First-principles data

Na2ThF6 in P321 by r2SCAN, for one domain at 0 K → magnitude of d_33 along [001] 0.0 pC/N
Rb2W4O13 in P1 by r2SCAN, for one domain at 0 K → magnitude of d_33 along [001] 0.1 pC/N
LiF in R3m by r2SCAN, for one domain at 0 K → magnitude of d_33 along [001] 24.8 pC/N
La3InO6 in Cmc21 by r2SCAN, for one domain at 0 K → magnitude of d_33 along [001] 1.2 pC/N
NaSbF6 in P312 by r2SCAN, for one domain at 0 K → magnitude of d_33 along [001] 0.0 pC/N
SrO in P-6m2 by r2SCAN, for one domain at 0 K → magnitude of d_33 along [001] 0.0 pC/N
wurtzite BeO in P63mc by r2SCAN, for one domain at 0 K → magnitude of d_33 along [001] 0.6 pC/N
BaNdO(BO3) in R32 by r2SCAN, for one domain at 0 K → magnitude of d_33 along [001] 0.0 pC/N
Li2MgBr4 in I-42m by r2SCAN+rVV10, for one domain at 0 K → magnitude of d_33 along [001] 0.0 pC/N
ordered Zr0.5Ti0.5O2 in P2/c by a symmetry test for piezoelectricity → magnitude of d_33 along [001] 0.0 pC/N, maximum electromechanical coupling coefficient k_t² 0.0 %, maximum longitudinal piezoelectric strain coefficient 0.0 pC/N, e_33,max 0.00 C m⁻², max. clamped-film piezoelectric constant e31,f 0.00 C m⁻², maximum piezoelectric voltage constant g_33 0 mV m/N
RbTaOCl4 in P4 by r2SCAN+rVV10, for one domain at 0 K → magnitude of d_33 along [001] 29.0 pC/N
rhombohedral PbZrO3 in R3m by LDA, for one domain at 0 K → magnitude of d_33 along [001] 2.9 pC/N
wurtzite GaN by r2SCAN+rVV10, for one domain at 0 K → magnitude of d_33 along [001] 2.7 pC/N